Simulation summary

[r2SCAN] Ti₂Pt₂Zn (#127): worst-axis resistivity scaling figure of merit ρ0 × λ = 30.7 ×10⁻¹⁶ Ω m²
[r2SCAN] Pr₂Co₂Al (#71): worst-axis resistivity scaling figure of merit ρ0 × λ = 29.9 ×10⁻¹⁶ Ω m², spin polarisation of the current = 38 %